First-principles data

[PET-MAD-S 1.6 (machine-learned potential)] TiSrH4 (space group R-3m): elastic constant C44 = 52.88 GPa, ν (Hill average) = 0.223, polycrystalline longitudinal sound velocity = 5.889 km s⁻¹, polycrystalline transverse sound velocity = 3.515 km s⁻¹, elastic-constant Debye temperature TD = 525.7 K